First-principles data

| formula | symmetry | method | ΔE_hull [meV per atom] | atomization energy per atom [eV atom⁻¹] | ρ_calc [g/cm3] | formation energy with SOC [eV atom⁻¹] |
|---|---|---|---|---|---|---|
| Ba₂PuHfN₄ | P4mm, tetragonal | r²SCAN | 25 | 5.46 | 8.19 | -1.381 |